DFT results

| Compound | Symmetry | Method | E above hull [meV/atom] | Crystal binding energy relative to isolated atoms [eV/atom] | Density [g/cc] |
|---|---|---|---|---|---|
| Sr2CuRuO6 | #12 | r2SCAN | 31 | 4.98 | 6.08 |